DFT results

| compound | symmetry | functional | unit cell volume [Å³] | number of formula units Z |
|---|---|---|---|---|
| Ge3As4 | No. 62 | DFT-HSE06 | 837.5 | 4 |